Computed values

formula & symmetry & system & expt. & theory & remark & result \\
\hline
rocksalt RbF & Fm$\bar{3}$m, #225 & structure relaxed at the r²SCAN level & band gap 10.0 eV (cubic NaCl) & r2SCAN0 & - & theoretical minimum direct energy gap 8.93 eV \\
Ho$_{2}$ZnS$_{4}$ & Pnma, #62 & 300 K & - & r2SCAN & - & lattice thermal conductivity along the a axis within a single 100 nm grain 1.6 W m-1 K-1; b-axis κ$_{ph}$ within one 100 nm crystallite 2.4 W m-1 K-1; κ$_{L}$ along c in a single 100 nm grain 2.0 W m-1 K-1 \\
ScHf$_{3}$N$_{5}$ & P2$_{1}$/m, #11 & - & - & r2SCAN & - & V/N 11.7 Å³/atom \\
CoGa2Se4 & I-4 & - & - & r2SCAN & without LO-TO splitting & top zone-centre optical mode 250 cm^-1 \\
CoGaRhO$_{4}$ & P4$_{1}$22, #91 & - & - & r2SCAN+U & - & one-dimensional rms displacement of Co atoms at 0 K 0.040 Å; one-dimensional rms displacement of Ga atoms at 0 K 0.035 Å; one-dimensional rms displacement of Rh atoms at 0 K 0.029 Å; one-dimensional rms displacement of O atoms at 0 K 0.050 Å \\
beta-AgVO$_{3}$ & Cm, #8 & interstitial Ag (Ag$_{i}$), Δμ from equilibrium with the host's decomposition products & - & r2SCAN with HSE06 band edges & further charges may be stable & defect formation energy E^f for a mid-gap Fermi level 0.17 eV \\
Nb$_{4}$VSn$_{2}$ (10$\bar{1}$1) & R$\bar{3}$m, #166 & 8.0 Å slab & - & HSE06 & - & vacuum work function 3.85 eV \\
CoRh2Ir & I-4m2 & - & - & r2SCAN+SOC & - & spin magnetization μ₀M 0.60 T \\
Ba$_{11}$Cd$_{8}$Bi$_{14}$ & C2/m, #12 & - & - & r2SCAN & - & shear modulus 15 GPa; elastic modulus 39 GPa \\
Ca$_{2}$MgRuO$_{6}$ & P2$_{1}$/c, #14 & - & - & r2SCAN & - & magnetic moment per atom 0.20 Bohr magnetons per atom \\
SrMg$_{2}$Zn$_{2}$ & C2/m, #12 & - & - & r2SCAN & - & formation enthalpy -0.15 eV per atom \\
NaLaScNbO$_{6}$ & C2/m, #12 & - & - & r2SCAN & - & hole effective mass along [010] 2.1 mₑ; effective mass of holes at 10° to the c-axis 4.0 mₑ; effective mass of holes at 10° to the bc-plane normal 8.1 mₑ \\
Ge$_{2}$BiGaSe$_{5}$ & Cm, #8 & - & - & GW (G₀W₀@r2SCAN) & - & theoretical E$_{g}$ 0.96 eV \\
Na$_{2}$GeN$_{2}$ & I4/mmm, #139 & biaxially strained by -0.75% in the (100) plane & - & r2SCAN & - & theoretical lowest direct band-gap energy E$_{dir}$ 1.007 eV \\
Ca$_{2}$TiO$_{4}$ & I4/mmm, #139 & - & - & r2SCAN & - & effective mass of conduction electrons within the a–b plane 0.43 mₑ \\
Ba$_{2}$SrIr & Immm, #71 & - & - & PBEsol+DMFT at 600 K with a fixed double counting, paramagnetic & - & theoretical paramagnetic-phase band gap from dynamical mean-field theory 0.0 eV; ratio of the DMFT effective mass to the band mass 1.01; γ per formula unit (DMFT) 7.2 mJ/(mol K²); largest single-axis instantaneous local moment from dynamical mean-field theory 0.92 Bohr magnetons; maximum persistent local magnetic moment along one axis in the paramagnetic state (DMFT) 0.01 Bohr magnetons \\
La$_{2}$Pt$_{2}$Zn & P4/mbm, #127 & - & - & r2SCAN & - & reflectivity at 450 nm 46 %; reflectivity at 550 nm 45 %; reflectivity at 633 nm 53 %; reflectivity at 650 nm 54 % \\
CaAl$_{4}$ (001) & I4/mmm, #139 & outermost layer a half-occupied layer of Ca, subsurface Al & - & r2SCAN & - & specific surface energy 0.97 J m⁻² \\
Li$_{4}$SbS$_{4}$ & Cmcm, #63 & - & - & r2SCAN & - & 5s orbital population per Sb atom (occupied states) 1.6; normalized first moment of the occupied Sb 5s projected density of states about the VBM -9.70 eV; 5p orbital population per Sb atom (occupied states) 2.4; 3p orbital population per S atom (occupied states) 5.0; normalized first moment of the occupied S 3p projected density of states about the VBM -2.58 eV \\
Ba$_{2}$In$_{3}$Ga$_{4}$Al & P$\bar{4}$m2, #115 & - & - & r2SCAN & - & interband imaginary permittivity ε″ at 0.5 eV 50; interband imaginary permittivity ε″ at 0.75 eV 32; interband imaginary permittivity ε″ at 1 eV 20; interband imaginary permittivity ε″ at 1.25 eV 24; interband imaginary permittivity ε″ at 1.5 eV 27; interband imaginary permittivity ε″ at 2 eV 27 \\
BiMg$_{2}$InO$_{6}$ & R3, #146 & free carriers (electrons) & - & HSE06+SOC & - & S (900 K, doping 1e+18 cm⁻³) -506 μV/K; S (900 K, doping 1e+19 cm⁻³) -310 μV/K; S (900 K, doping 1e+20 cm⁻³) -136 μV/K \\
AuIn2Ga2 & P4/mbm & - & - & r2SCAN & - & formation enthalpy -0.04 eV per atom \\
Ba$_{2}$Ti$_{3}$SnO$_{9}$ & Pmm2, #25 & - & - & r2SCAN & - & magnetic moment per atom 0.00 Bohr magnetons per atom \\
AgAlGe$_{2}$O$_{6}$ & C2/c, #15 & 300 K & - & r2SCAN & - & median MFP of heat-carrying phonons 2.2 nm; median phonon group velocity (heat-carrying modes) 1.9 km/s; median τ of heat-carrying phonons 1.2 ps \\
ScSbTe$_{3}$ & Pnma, #62 & free carriers (electrons) & - & HSE06+SOC & - & S (300 K, doping 1e+18 cm⁻³) -508 μV/K; S (300 K, doping 1e+19 cm⁻³) -311 μV/K; S (300 K, doping 1e+20 cm⁻³) -127 μV/K \\
K$_{2}$MgGe & P2$_{1}$/m, #11 & without spin polarization & - & r2SCAN & - & density 2.11 g/cm³; E$_{coh}$ 1.98 eV per atom; density of states at the Fermi level 0.033 per eV per atom \\
Pd(NO$_{3}$)$_{2}$ & P2$_{1}$/c, #14 & - & - & r2SCAN+SOC & - & thermoelectric power of the undoped crystal along its lowest-resistivity direction at 900 K 630 μV/K; intrinsic thermopower along the second most conductive direction at 900 K 628 μV/K; undoped Seebeck coefficient along the third-best conducting direction at 900 K 861 μV/K \\
ZnPtIrO6 & P-31c & - & - & r2SCAN & - & CBM effective mass 6.20 mₑ \\
CaNi$_{2}$TeO$_{6}$ & R3, #146 & - & - & r2SCAN+U & - & CBM effective mass 0.48 mₑ \\
Y2RuPdGa4 & Amm2 & - & - & r2SCAN & - & Y 4d contribution to N(E$_{F}$) in states per eV per Y atom 0.82; Ru 4d contribution to N(E$_{F}$) in states per eV per Ru atom 1.30; Pd 4d contribution to N(E$_{F}$) in states per eV per Pd atom 0.21; Ga 4s contribution to N(E$_{F}$) in states per eV per Ga atom 0.047; Ga 4p contribution to N(E$_{F}$) in states per eV per Ga atom 0.45 \\
TiOBr & Pmmn & - & - & r2SCAN+U+rVV10 and HSE06 & - & static ε$_{r}$ 11.2 \\
Cs2PbCl2At2 & I4/mmm & +1% uniaxial strain along [110] & - & B3LYP & - & theoretical E$_{g}$ 3.48 eV \\